| formula | space group | functional | remark | result | measured |
|---|---|---|---|---|---|
| Cu2SrSiS4 | I-42m | DFT-r2SCAN | - | G-modulus 23.1 GPa; Young modulus 62.1 GPa; Poisson coefficient 0.34; volumetric mass density 3.90 g/cc; K 58.2 GPa; universal anisotropy factor A_U 1.4 | Cu2SrSiS4 (phase not stated): density = 3.825 g/cm³ (X-ray density, trigonal) |
| Hg7S6Se | R3m | DFT-PBEsol | doubtful; metallic, and in good metals electrons carry most of the heat; the lattice part leaves out scattering by electrons, so may be too high | lattice thermal conductivity parallel to c (300 K) 1.096 W/(m K) | - |